Computed values

* monoclinic HfO2 (P21/c), neutral O vacancy defect, Wyckoff 4e, x = 0.05, y = 0.74, z = 0.52, oxygen-rich growth conditions: r²SCAN defect formation enthalpy ΔHf 6.77 eV
* film of 1T'-MoTe2(001) on tetragonal SnO2(110): r2SCAN+rVV10 (remark: this method failed a lab check: work of separation) interface separation energy 0.485 J m⁻²
* PbRbI3 (I4/mcm): LDA (remark: without LO-TO splitting) highest Γ-point phonon frequency 122 cm^-1
* BiInY2 (Cmcm): r2SCAN+rVV10 CIE 1976 lightness 72, a* value -2, b* value 4, CIELAB chroma C* 4
* Y2Ni3PdSi4 (P-4m2): r²SCAN rigidity modulus 72.5 GPa, Young's modulus of elasticity 187 GPa, Poisson's ratio 0.29, calculated density 6.26 g/cm^3, incompressibility K 148 GPa, AU 0.39
* HgCaLi2Cl6 (R3): r²SCAN volume 22.8 Å³ per atom
* Ba2CaSnSe4 (P2/m): r2SCAN+rVV10 Ca-site Vzz 0.58 ×10²¹ V/m², ηQ(Ca) 0.01, unsigned quadrupole coupling constant (QCC) of Ca 0.573 MHz, Ca NQR frequency ν_NQR (highest line) 0.123 MHz, Sn-site Vzz 0.35 ×10²¹ V/m², ηQ(Sn) 0.17
* FeCrZr (Amm2): r²SCAN stiffness coefficient c11 199 GPa, stiffness coefficient c12 56.7 GPa, stiffness coefficient c13 74.9 GPa, stiffness coefficient c22 187 GPa, stiffness coefficient c23 60.4 GPa, stiffness coefficient c33 163 GPa
* Y2SiO4(CO3) (P-1), at 300 K: r²SCAN median mean free path Λ of thermal energy carriers 25 nm, median group speed of heat-conducting phonon modes 3.4 km s⁻¹, median lifetime of the phonons responsible for heat conduction 7.2 ps
* CoDy2BaO5 (Immm): r2SCAN+U (remark: 4f levels left out) energy above the hull (EAH) 12 meV atom⁻¹, calculated density 8.05 g/cm^3, net magnetic moment excluding 4f moments 0.00 μB per formula unit
* ZnOHF (Pnma), temp. 300 K: r²SCAN third-order anharmonic force in classically sampled thermal configurations as a percent of the harmonic force 22, percent 4-phonon contribution to τ⁻¹ of heat-carrying phonons 11
* BaAg2BiP (P4/nmm), Mg substituting for Ag (4-fold site), 1 in 16: PET-OMAD-S (machine-learned potential) substitution energy -1.15 eV